Calculated properties

Formula & Symmetry & Case & Method & Result \\
\hline
KCr(CO3)2 & R-3 & - & r2SCAN+U & formation energy relative to the convex hull 0.0 meV per atom; crystal density 2.93 g/cm³ \\
EuP5O14 & P2_1/c & - & r2SCAN shifted to the HSE06 gap & n$_{∞}$ 1.58; ε$_{∞}$ 2.51; real refractive index (589 nm) 1.60; birefringence in the long-wavelength limit 0.018; birefringence value (Δn) at λ = 589 nm 0.020; constringence 46 \\
triclinic AgRhP$_{2}$O$_{8}$ & P$\bar{1}$, #2 & - & DFT (r2SCAN) & Ag a-axis RMS displacement at 298 K 0.088 Å; √⟨u_b²⟩ of Ag at 298 K 0.109 Å; rms vibrational amplitude of silver in the c direction at 298 K 0.080 Å; Rh a-axis RMS displacement at 298 K 0.061 Å; √⟨u_b²⟩ of Rh at 298 K 0.061 Å; rms vibrational amplitude of rhodium in the c direction at 298 K 0.066 Å \\
trigonal AgPt$_{2}$Se$_{3}$ (silver platinum selenide) & P$\bar{3}$m1, #164 & conduction electrons & HSE06+SOC & thermopower S with 1e+18 carriers/cm³ at 300 K -471 μV K⁻¹; thermopower S with 1e+19 carriers/cm³ at 300 K -282 μV K⁻¹; thermopower S with 1e+20 carriers/cm³ at 300 K -130 μV K⁻¹; thermopower S with 1e+21 carriers/cm³ at 300 K -38 μV K⁻¹ \\
monoclinic C$_{10}$H$_{7}$N$_{3}$S$_{2}$ & P2$_{1}$/m, #11 & - & hybrid DFT (HSE06) & calculated direct gap E$_{g}$^dir 3.28 eV; calculated energy gap including spin-orbit interaction 3.28 eV \\
hexagonal La$_{10}$Bi$_{3}$Te$_{3}$ (lanthanum bismuth telluride) & P$\bar{6}$2m, #189 & - & r2SCAN+rVV10 & Fermi-level DOS including spin-orbit effects 0.69 per eV per atom \\
orthorhombic AgCrF$_{7}$ (silver chromium fluoride) & Pnma, #62 & neutral silver vacancy, silver-rich environment & DFT (r2SCAN) & energy of formation 3.83 eV \\
FePt14Ga & Amm2 & - & DFT (r2SCAN) & calculated bandgap energy 0.00 eV \\
TlMnAuS2 & Cmme & - & DFT (r2SCAN) & electron effective mass along [001] 0.28 m₀; effective mass of electrons along the crystallographic b axis 0.35 m₀; electron effective mass m$_{e}$* along the a direction 0.43 m₀ \\
CaY2BeO5 & Pna21 & - & DFT (r2SCAN) & crystal density 5.08 g/cm³; signed distance to the hull of all other phases (positive above) 27 meV per atom; cohesive energy E$_{c}$ 6.65 eV per atom \\
triclinic C$_{7}$H$_{8}$BrNO & P$\bar{1}$, #2 & - & r2SCAN+rVV10 & formation energy relative to the convex hull 240 meV per atom; cohesive energy E$_{c}$ 4.72 eV per atom; crystal density 1.83 g/cm³ \\
interface between Mo(110) and N-terminated ε-TaN-type TaN(11$\bar{2}$1) & - & - & r2SCAN+rVV10 & interfacial cleavage energy 3.82 J/m2; work of adhesion (limited to the metal's work of cohesion) 3.82 J/m2; equilibrium contact angle 82.3 °; interfacial spacing d 1.07 Å \\